Computed values

PBEsol predicts that Rh2CoRuAl4 in R-3m has a volume of the unit cell (hexagonal axes, Z = 3) of 304.4 Å³ and a volume per atom of 12.68 Å³.